| formula | symmetry | functional | result |
|---|---|---|---|
| C54 TiGe$_{2}$ | Fddd | CHGNet 0.3.0 (machine-learned potential) | unit cell volume 388.2 Å³; number of atoms in the cell 24 |
| NiCu3Al | Cm | EAM (force field) | volume of the unit cell 125.8 Å³; number of atoms in the cell 10 |
| Sr$_{4}$FeOS$_{4}$ | Cmc2$_{1}$ | r²SCAN | unit cell volume (40 atoms) 968.4 Å³ |
| Pb$_{4}$CdSe$_{5}$ | R$\bar{3}$m | GGA-PBEsol | cell volume (hexagonal axes) 812.5 Å³; number of formula units Z 3 |
| Pt2GeSi | Pmc21 | GGA-PBE | unit cell volume 129.2 Å³; number of atoms in the cell 8 |
| HfVAl$_{2}$ | I4/mmm | GGA-PBEsol | cell volume (Z = 2) 128.8 Å³ |
| NaAsSeS | Pm | r2SCAN+rVV10 | cell volume V 93.68 Å³; number of atoms in the cell 4; volume per atom 23.42 Å³ |
| MgSiSb$_{2}$O$_{8}$ | Amm2 | MACE-MPA-0+D3(BJ) (machine-learned potential) | unit cell volume (Z = 2) 300.3 Å³; volume per atom 12.51 Å³ |
| Sc$_{2}$BGe$_{2}$ | I4/mmm | r²SCAN | volume of the conventional unit cell (Z = 2) 192.5 Å³ |
| NbI$_{2}$Br$_{3}$ | Pmmn | HSE06+D3 | cell volume (Z = 2) 458.6 Å³ |
| Cr3Ge | Pm-3m | GGA-PBEsol | unit cell volume (4 atoms) 47.29 Å³ |
| Mg$_{3}$Hf$_{2}$Zr$_{2}$ | Cmmm | r²SCAN | conventional cell volume (Z = 2) 323.4 Å³; volume per atom 23.10 Å³ |
| Na$_{2}$TiO$_{3}$ | C2/c | GGA-PBEsol | volume of the conventional unit cell 523.2 Å³; number of formula units Z 8; volume per atom 10.90 Å³ |
| ZrO$_{2}$ | P4$_{2}$/nmc | LAK | conventional cell volume 70.08 Å³; number of atoms in the cell 6; volume per atom 11.68 Å³ |
| chalcopyrite CuAlS2 | I-42d | r2SCAN+SOC | unit-cell volume 293.7 Å³; number of formula units Z 4 |
| HfPdAu | Cmmm | r²SCAN | cell volume V 210.7 Å³; number of atoms in the cell 12; volume per atom 17.56 Å³ |